Computed values

r2SCAN + SOC gives AgSeCl5 (space group C2/c, #15) a magnitude of the valence-band spin splitting of 0.00 meV, a k-linear spin-splitting coefficient of the valence band of 0.00 eV Å, a conduction-band spin splitting of 0.00 meV and a conduction-band spin-splitting coefficient α of 0.00 eV Å.

r2SCAN+rVV10 gives HgSb2S4 (space group C2/m) an energy above the ground-state hull of 2 meV atom⁻¹, a cohesive energy of 2.96 eV per atom, a D_calc of 5.44 g/cm3 and a ΔEf with SOC of -0.290 eV per atom.